| Crystal | Method | Remark | ΔEv [eV] | Conduction band discontinuity [eV] |
|---|---|---|---|---|
| layer of AlIn3As3Sb on +0%-strained AlGa3Sb4, starting with the cation plane | HSE06 with PBE spin-orbit shift and PBE potential alignment | positive if it keeps its carrier in the second material | 0.364 | -0.722 |